Computed values

Task: estimate the r2SCAN+rVV10 result for Fm-3m YH2(111) on I4/mcm Ta5Si3(110).
Answer: interface separation energy 2.30 J/m², minimum distance across the interface d_min 1.90 Å and contact potential difference V_CPD -1.24 eV

Q: What does r2SCAN+rVV10 give for orthorhombic RbAuS in Cmcm?
A: The shortest Au–S bond length is 2.32 Å and the shortest Rb–S bond length is 3.34 Å.